Computed values

Nd at the Sr position in SrAs<sub>2</sub>O<sub>6</sub> in P-31m was studied in r2SCAN with HSE06 band edges, where its unpaired electron count excluding 4f shells at charge +1 equals 0.00, its unpaired electron count excluding 4f shells at charge 0 equals 1 and its unpaired electron count excluding 4f shells at charge -1 equals 0.00. Na on the Dy site in NaDySe<sub>2</sub> in R-3m was studied in r2SCAN+rVV10 with HSE06 band edges (remark: further charges may be stable), where its unpaired electron count excluding 4f shells at charge -1 equals 1 and its unpaired electron count excluding 4f shells at charge -2 equals 0.00. Within r2SCAN with HSE06 band edges, Gd at the Ca position in CaTa<sub>2</sub>O(P<sub>4</sub>O<sub>13</sub>)(P<sub>2</sub>O<sub>7</sub>) in C2/m (remark: further charges may be stable) is found to have an unpaired electron count excluding 4f shells at charge +1 of 0.00 and an unpaired electron count excluding 4f shells at charge 0 of 1. Within r2SCAN with HSE06 band edges, Sm at the Ti position in Ti<sub>3</sub>GeO<sub>8</sub> in C222 (Wyckoff site 4k, x = 0.25, y = 0.25, z = 0.75) is found to have an unpaired electron count excluding 4f shells at charge 0 of 1 and an unpaired electron count excluding 4f shells at charge -1 of 0.00.